Simulation summary

[r2SCAN+U] BaMnTeO₆ (P312, trigonal), at 300 K: lattice thermal conductivity within one 100 nm grain (a) = 7.2 W/(m K), lattice thermal conductivity within one 100 nm grain (b) = 7.2 W/(m K), lattice thermal conductivity within one 100 nm grain (c) = 3.0 W/(m K)
[r2SCAN meta-GGA] Ba₁₃Bi₁₁O₃₆ (P1̄, triclinic): energy of formation = -2.03 eV per atom
[HSE06 hybrid DFT] bixbyite diindium trioxide, F at an interstitial site neighboring F at an interstitial site (remark: F_i–F_i can rearrange into a lower defect; F_i can rearrange into a lower defect): binding energy (positive if they attract) (Fermi level at mid-gap) = -0.11 eV, binding energy (positive if they attract) (Fermi level at the conduction band's bottom) = -0.21 eV
[r2SCAN + SOC] rhombohedral diantimony triselenide (R3̄m, rhombohedral) (remark: The undoped crystal's own electrons and holes change the coefficient by 10 μV/K or more up to 10¹⁸ per cm³ at 300 K, up to 10¹⁹ at 600 K and up to 10²⁰ at 900 K, and the second set's often at heavier doping and lower temperature too. Those values hang on the gap, and on giving electrons and holes the same relaxation time. r2SCAN usually makes a gap too narrow. HSE06 gives these bands a gap of 0.19 eV): undoped Seebeck coefficient (a, 300 K) = -78 μV/K, undoped Seebeck coefficient (c, 300 K) = 50 μV/K, undoped Seebeck coefficient (c, 600 K) = 122 μV/K, undoped Seebeck coefficient (c, 900 K) = 187 μV/K